First-principles data

DFT (PBE) run on In2PSb in P-4m2 finished: unit-cell volume = 124.9 Å³, number of formula units Z = 1
DFT (PBE) run on HfSnO4 in Pmn21 finished: unit-cell volume = 151.9 Å³, number of atoms in the cell = 12
DFT (PBEsol) run on Cd2SSe in Cccm (remark: doubtful: it relaxed to a cell whose proportions differ from the given one's by over 8%) finished: unit-cell volume (32 atoms) = 673.7 Å³
MACE-MPA-0 (machine-learned potential) run on TiVZn4 in F-43m (remark: not the ground state) finished: unit-cell volume = 349.5 Å³, number of formula units Z = 4
revTPSS run on TmPt2 in Fd-3m finished: unit-cell volume = 430.3 Å³, number of formula units Z = 8
r²SCAN+rVV10 run on lanthanum nickel borocarbide in I4/mmm finished: unit-cell volume (12 atoms) = 138.5 Å³
r2SCAN meta-GGA run on Al2GeO in I-42d finished: unit-cell volume (16 atoms) = 250.8 Å³
r2SCAN meta-GGA run on GdMgSn in I4/mmm finished: unit-cell volume = 312.5 Å³, number of atoms in the cell = 12